Within r²SCAN, Ca₃Au₄Zn₇ [C2/m] is found to have a plasma energy of 4.76 eV, a root mean square (RMS) electron velocity on the Fermi surface of 6.72 ×10⁵ m/s, an interconnect figure of merit ρλ of 15.8 ×10⁻¹⁶ Ω m², a minimum plasma frequency of 4.07 eV, a maximum plasma energy ħω_p of 5.50 eV and a ρλ product along the best axis of 11.8 ×10⁻¹⁶ Ω m².
Cr₆AlSn [R3̄] was studied in r²SCAN, where its plasma energy equals 1.81 eV, its root mean square (RMS) electron velocity on the Fermi surface equals 1.99 ×10⁵ m/s, its interconnect figure of merit ρλ equals 32.2 ×10⁻¹⁶ Ω m², its minimum plasma frequency equals 1.78 eV, its maximum plasma energy ħω_p equals 1.86 eV and its ρλ product along the best axis equals 30.7 ×10⁻¹⁶ Ω m².
Y₅Al₄ [P2₁/c] was studied in r²SCAN, where its plasma energy equals 1.62 eV, its root mean square (RMS) electron velocity on the Fermi surface equals 1.81 ×10⁵ m/s, its interconnect figure of merit ρλ equals 37.1 ×10⁻¹⁶ Ω m², its minimum plasma frequency equals 1.43 eV, its maximum plasma energy ħω_p equals 1.81 eV and its ρλ product along the best axis equals 29.4 ×10⁻¹⁶ Ω m².
Within r²SCAN, Ca3Cu2In7 [R-3m] is found to have a plasma energy of 5.14 eV, a root mean square (RMS) electron velocity on the Fermi surface of 7.99 ×10⁵ m/s, an interconnect figure of merit ρλ of 15.8 ×10⁻¹⁶ Ω m², a minimum plasma frequency of 4.00 eV, a maximum plasma energy ħω_p of 5.62 eV and a ρλ product along the best axis of 13.7 ×10⁻¹⁶ Ω m².
Within r²SCAN, SrY2AgAu2In3 [Amm2] is found to have a plasma energy of 3.57 eV, a root mean square (RMS) electron velocity on the Fermi surface of 5.40 ×10⁵ m/s, an interconnect figure of merit ρλ of 21.8 ×10⁻¹⁶ Ω m², a minimum plasma frequency of 2.52 eV, a maximum plasma energy ħω_p of 4.98 eV and a ρλ product along the best axis of 11.7 ×10⁻¹⁶ Ω m².
Er₅Si₄ [P2₁/c] was studied in r²SCAN, where its plasma energy equals 1.61 eV, its root mean square (RMS) electron velocity on the Fermi surface equals 2.37 ×10⁵ m/s, its interconnect figure of merit ρλ equals 48.8 ×10⁻¹⁶ Ω m², its minimum plasma frequency equals 0.83 eV, its maximum plasma energy ħω_p equals 1.89 eV and its ρλ product along the best axis equals 35.0 ×10⁻¹⁶ Ω m².
Au2InGeTe4 [I-4] was studied in r2SCAN+rVV10, where its plasma energy equals 2.07 eV, its root mean square (RMS) electron velocity on the Fermi surface equals 3.48 ×10⁵ m/s, its interconnect figure of merit ρλ equals 42.0 ×10⁻¹⁶ Ω m², its minimum plasma frequency equals 1.44 eV, its maximum plasma energy ħω_p equals 2.33 eV and its ρλ product along the best axis equals 33.5 ×10⁻¹⁶ Ω m².
Within r²SCAN, Sc₂Zr₃Sb₃ [P6₃/mcm] is found to have a plasma energy of 2.25 eV, a root mean square (RMS) electron velocity on the Fermi surface of 2.32 ×10⁵ m/s, an interconnect figure of merit ρλ of 24.7 ×10⁻¹⁶ Ω m², a minimum plasma frequency of 1.87 eV, a maximum plasma energy ħω_p of 2.85 eV and a ρλ product along the best axis of 16.4 ×10⁻¹⁶ Ω m².
NiTe2Se2 [C2/m] was studied in r2SCAN+rVV10, where its plasma energy equals 3.15 eV, its root mean square (RMS) electron velocity on the Fermi surface equals 4.69 ×10⁵ m/s, its interconnect figure of merit ρλ equals 25.9 ×10⁻¹⁶ Ω m², its minimum plasma frequency equals 2.57 eV, its maximum plasma energy ħω_p equals 3.63 eV and its ρλ product along the best axis equals 19.1 ×10⁻¹⁶ Ω m².
Rh3Te2 [Cmcm] was studied in r²SCAN, where its plasma energy equals 3.63 eV, its root mean square (RMS) electron velocity on the Fermi surface equals 3.82 ×10⁵ m/s, its interconnect figure of merit ρλ equals 16.9 ×10⁻¹⁶ Ω m², its minimum plasma frequency equals 3.02 eV, its maximum plasma energy ħω_p equals 4.59 eV and its ρλ product along the best axis equals 10.6 ×10⁻¹⁶ Ω m².
Within r²SCAN, Ni₃Ge [I4/mmm] is found to have a plasma energy of 5.27 eV, a root mean square (RMS) electron velocity on the Fermi surface of 4.73 ×10⁵ m/s, an interconnect figure of merit ρλ of 8.68 ×10⁻¹⁶ Ω m², a minimum plasma frequency of 4.46 eV, a maximum plasma energy ħω_p of 6.59 eV and a ρλ product along the best axis of 5.58 ×10⁻¹⁶ Ω m².
Within r²SCAN, LaCo₃ [Pmmn] is found to have a plasma energy of 2.07 eV, a root mean square (RMS) electron velocity on the Fermi surface of 2.34 ×10⁵ m/s, an interconnect figure of merit ρλ of 31.4 ×10⁻¹⁶ Ω m², a minimum plasma frequency of 1.20 eV, a maximum plasma energy ħω_p of 2.66 eV and a ρλ product along the best axis of 23.4 ×10⁻¹⁶ Ω m².
ZrCrAl₄ [Pmma] was studied in r²SCAN, where its plasma energy equals 2.25 eV, its root mean square (RMS) electron velocity on the Fermi surface equals 2.88 ×10⁵ m/s, its interconnect figure of merit ρλ equals 31.6 ×10⁻¹⁶ Ω m², its minimum plasma frequency equals 1.58 eV, its maximum plasma energy ħω_p equals 2.58 eV and its ρλ product along the best axis equals 25.1 ×10⁻¹⁶ Ω m².
La₃S₅ [P6₃/mcm] was studied in r²SCAN, where its plasma energy equals 2.93 eV, its root mean square (RMS) electron velocity on the Fermi surface equals 11.3 ×10⁵ m/s, its interconnect figure of merit ρλ equals 64.1 ×10⁻¹⁶ Ω m², its minimum plasma frequency equals 0.16 eV, its maximum plasma energy ħω_p equals 5.08 eV and its ρλ product along the best axis equals 21.4 ×10⁻¹⁶ Ω m².
Within r2SCAN+rVV10, Y₆MnBi₂ [P6̄2m] is found to have a plasma energy of 1.62 eV, a root mean square (RMS) electron velocity on the Fermi surface of 3.16 ×10⁵ m/s, an interconnect figure of merit ρλ of 60.4 ×10⁻¹⁶ Ω m², a minimum plasma frequency of 1.22 eV, a maximum plasma energy ħω_p of 2.22 eV and a ρλ product along the best axis of 32.5 ×10⁻¹⁶ Ω m².
Zn₂Ga₅Al₂ [P1̄] was studied in r²SCAN, where its plasma energy equals 8.06 eV, its root mean square (RMS) electron velocity on the Fermi surface equals 11.4 ×10⁵ m/s, its interconnect figure of merit ρλ equals 9.21 ×10⁻¹⁶ Ω m², its minimum plasma frequency equals 7.53 eV, its maximum plasma energy ħω_p equals 8.51 eV and its ρλ product along the best axis equals 8.53 ×10⁻¹⁶ Ω m².
Within r²SCAN, In₂Ga₇ [P3̄1m] is found to have a plasma energy of 9.29 eV, a root mean square (RMS) electron velocity on the Fermi surface of 14.0 ×10⁵ m/s, an interconnect figure of merit ρλ of 8.39 ×10⁻¹⁶ Ω m², a minimum plasma frequency of 8.50 eV, a maximum plasma energy ħω_p of 9.66 eV and a ρλ product along the best axis of 7.92 ×10⁻¹⁶ Ω m².
Y₄Mg₃Ni [P4/mmm] was studied in r²SCAN, where its plasma energy equals 3.44 eV, its root mean square (RMS) electron velocity on the Fermi surface equals 3.81 ×10⁵ m/s, its interconnect figure of merit ρλ equals 17.4 ×10⁻¹⁶ Ω m², its minimum plasma frequency equals 3.39 eV, its maximum plasma energy ħω_p equals 3.47 eV and its ρλ product along the best axis equals 17.2 ×10⁻¹⁶ Ω m².
Within r2SCAN+rVV10, PuHgInSb [Pmmm] is found to have a plasma energy of 2.19 eV, a root mean square (RMS) electron velocity on the Fermi surface of 2.60 ×10⁵ m/s, an interconnect figure of merit ρλ of 36.4 ×10⁻¹⁶ Ω m², a minimum plasma frequency of 2.12 eV, a maximum plasma energy ħω_p of 2.31 eV and a ρλ product along the best axis of 32.5 ×10⁻¹⁶ Ω m².
ZrTaAl [Imma] was studied in r²SCAN, where its plasma energy equals 3.64 eV, its root mean square (RMS) electron velocity on the Fermi surface equals 3.18 ×10⁵ m/s, its interconnect figure of merit ρλ equals 12.8 ×10⁻¹⁶ Ω m², its minimum plasma frequency equals 3.54 eV, its maximum plasma energy ħω_p equals 3.77 eV and its ρλ product along the best axis equals 12.1 ×10⁻¹⁶ Ω m².
Within r²SCAN, VCr2C [Cmcm] is found to have a plasma energy of 3.59 eV, a root mean square (RMS) electron velocity on the Fermi surface of 2.60 ×10⁵ m/s, an interconnect figure of merit ρλ of 10.8 ×10⁻¹⁶ Ω m², a minimum plasma frequency of 2.82 eV, a maximum plasma energy ħω_p of 4.45 eV and a ρλ product along the best axis of 7.56 ×10⁻¹⁶ Ω m².
Within r²SCAN, Sc₃Cu₈Ag [P3m1] is found to have a plasma energy of 3.28 eV, a root mean square (RMS) electron velocity on the Fermi surface of 2.98 ×10⁵ m/s, an interconnect figure of merit ρλ of 14.8 ×10⁻¹⁶ Ω m², a minimum plasma frequency of 2.62 eV, a maximum plasma energy ħω_p of 3.56 eV and a ρλ product along the best axis of 12.7 ×10⁻¹⁶ Ω m².
Within r²SCAN, Zr₅Ru₄Pd [P4/mmm] is found to have a plasma energy of 4.11 eV, a root mean square (RMS) electron velocity on the Fermi surface of 4.60 ×10⁵ m/s, an interconnect figure of merit ρλ of 14.7 ×10⁻¹⁶ Ω m², a minimum plasma frequency of 3.96 eV, a maximum plasma energy ħω_p of 4.18 eV and a ρλ product along the best axis of 14.5 ×10⁻¹⁶ Ω m².
Sc₂CrRu₃ [P6₃/mmc] was studied in r²SCAN, where its plasma energy equals 2.94 eV, its root mean square (RMS) electron velocity on the Fermi surface equals 2.48 ×10⁵ m/s, its interconnect figure of merit ρλ equals 15.3 ×10⁻¹⁶ Ω m², its minimum plasma frequency equals 2.59 eV, its maximum plasma energy ħω_p equals 3.11 eV and its ρλ product along the best axis equals 14.5 ×10⁻¹⁶ Ω m².
Pd₅Si [Cmcm] was studied in r²SCAN, where its plasma energy equals 4.29 eV, its root mean square (RMS) electron velocity on the Fermi surface equals 4.25 ×10⁵ m/s, its interconnect figure of merit ρλ equals 13.1 ×10⁻¹⁶ Ω m², its minimum plasma frequency equals 4.09 eV, its maximum plasma energy ħω_p equals 4.44 eV and its ρλ product along the best axis equals 12.1 ×10⁻¹⁶ Ω m².
Within r²SCAN, CuAuSbTe [R3̄m] is found to have a plasma energy of 4.45 eV, a root mean square (RMS) electron velocity on the Fermi surface of 6.07 ×10⁵ m/s, an interconnect figure of merit ρλ of 16.0 ×10⁻¹⁶ Ω m², a minimum plasma frequency of 4.07 eV, a maximum plasma energy ħω_p of 4.62 eV and a ρλ product along the best axis of 15.1 ×10⁻¹⁶ Ω m².
Ni₆AlSi [P4/mmm] was studied in r²SCAN, where its plasma energy equals 4.42 eV, its root mean square (RMS) electron velocity on the Fermi surface equals 3.66 ×10⁵ m/s, its interconnect figure of merit ρλ equals 9.92 ×10⁻¹⁶ Ω m², its minimum plasma frequency equals 3.65 eV, its maximum plasma energy ħω_p equals 5.67 eV and its ρλ product along the best axis equals 6.30 ×10⁻¹⁶ Ω m².
LaCuAsF [P4/nmm] was studied in r²SCAN, where its plasma energy equals 0.55 eV, its root mean square (RMS) electron velocity on the Fermi surface equals 2.37 ×10⁵ m/s, its interconnect figure of merit ρλ equals 418 ×10⁻¹⁶ Ω m², its minimum plasma frequency equals 0.22 eV, its maximum plasma energy ħω_p equals 0.66 eV and its ρλ product along the best axis equals 302 ×10⁻¹⁶ Ω m².
Within r²SCAN, Zr₅ZnSb₂ [I4/mcm] is found to have a plasma energy of 2.59 eV, a root mean square (RMS) electron velocity on the Fermi surface of 3.13 ×10⁵ m/s, an interconnect figure of merit ρλ of 24.3 ×10⁻¹⁶ Ω m², a minimum plasma frequency of 2.02 eV, a maximum plasma energy ħω_p of 3.46 eV and a ρλ product along the best axis of 14.5 ×10⁻¹⁶ Ω m².
Within r²SCAN, BaAu10In [Pmmm] is found to have a plasma energy of 4.50 eV, a root mean square (RMS) electron velocity on the Fermi surface of 6.90 ×10⁵ m/s, an interconnect figure of merit ρλ of 18.0 ×10⁻¹⁶ Ω m², a minimum plasma frequency of 3.92 eV, a maximum plasma energy ħω_p of 5.11 eV and a ρλ product along the best axis of 15.6 ×10⁻¹⁶ Ω m².
Within r2SCAN+rVV10, Sc₄SnSbTe₂ [P2/m] is found to have a plasma energy of 3.42 eV, a root mean square (RMS) electron velocity on the Fermi surface of 6.16 ×10⁵ m/s, an interconnect figure of merit ρλ of 26.1 ×10⁻¹⁶ Ω m², a minimum plasma frequency of 3.34 eV, a maximum plasma energy ħω_p of 3.48 eV and a ρλ product along the best axis of 25.4 ×10⁻¹⁶ Ω m².
Within r2SCAN+U, CaLaNiFeO₆ [Pc] is found to have a plasma energy of 0.46 eV, a root mean square (RMS) electron velocity on the Fermi surface of 1.81 ×10⁵ m/s, an interconnect figure of merit ρλ of 462 ×10⁻¹⁶ Ω m², a minimum plasma frequency of 0.42 eV, a maximum plasma energy ħω_p of 0.50 eV and a ρλ product along the best axis of 406 ×10⁻¹⁶ Ω m².